When YInO3 (yttrium indium oxide) in P6_3/mmc, hexagonal is calculated with DFT (r2SCAN), the conventional cell volume is 141.4 Å³ and the number of formula units Z is 2.

When Cu2CdI4 in I-42m, tetragonal is calculated with PET-MAD-S 1.6 (machine-learned potential), the conventional cell volume is 460.8 Å³ and the number of atoms in the cell is 14.

When KY(TeO3)2 in Pnma, orthorhombic is calculated with optB86b-vdW, the conventional cell volume (Z = 4) is 685.2 Å³.

We ran DFT (r2SCAN) on In2AlSe4 in P-42c, tetragonal and found that its conventional cell volume (14 atoms) is 407.0 Å³ and its volume per atom is 29.07 Å³.

When Li2PdTl in F-43m, cubic is calculated with DFT (r2SCAN), the conventional cell volume is 265.9 Å³ and the number of atoms in the cell is 16.

We ran DFT (r2SCAN) on TiNb10Cu in P3m1, trigonal and found that its conventional cell volume is 208.8 Å³ and its number of formula units Z is 1.

We ran rev-vdW-DF2 on Ge2SbGaS5 in P3m1, trigonal and found that its conventional cell volume (Z = 1) is 186.7 Å³.

When GaAlO3 in Cm, monoclinic is calculated with DFT-PBEsol, the conventional cell volume (Z = 4) is 199.9 Å³ and the volume per atom is 9.994 Å³.

We ran DFT-PBEsol on In2HfO5 in Cmcm, orthorhombic and found that its conventional cell volume is 456.3 Å³ and its number of formula units Z is 4.

We ran hybrid DFT (HSE06) on SnSiO4 in P6_3, hexagonal and found that its conventional cell volume is 234.1 Å³ and its number of formula units Z is 2.

We ran r2SCAN+U on Gd2Mn2O7 in Cmc2_1, orthorhombic and found that its conventional cell volume (Z = 4) is 496.3 Å³.

When CaIrRuSn2 in I-4m2, tetragonal is calculated with PET-OMAD-S (machine-learned potential), the conventional cell volume is 213.8 Å³, the number of atoms in the cell is 10 and the volume per atom is 21.38 Å³.